DFT results

crystal	symmetry	functional	result
ordered Ba0.5Sr0.5Au2	#71	HSE06	calculated energy gap 0.00 eV
Ba2Cu3O5	Cmmm	Boltzmann equation in the hybrid HSE06	proportion of lattice thermal conductivity due to interband phonon tunnelling at 300 K (Boltzmann transport, HSE06) 8.40 %; mode-averaged relative phonon linewidth ⟨Γ/ω⟩ (HSE06 + BTE, 300 K) 2.75 %
ordered Mg0.75Zn0.25Te	#215	HISS	calculated Eg^dir 3.123 eV
Cs3Ag2PuCl8	#12	r2SCAN+U	energy above the ground-state hull 65 meV atom⁻¹; crystallographic density Dx 3.85 g/cm³